Computed values

crystal  symmetry  theory  ΔH_f [eV/atom]
Hf3CoGe2  Pnma  r2SCAN+rVV10  -0.66